PBEsol gives ferroelectric LiNbO3 (R3c) a unit cell volume (hexagonal axes, Z = 6) of 315.2 Å³ and a volume per atom of 10.51 Å³.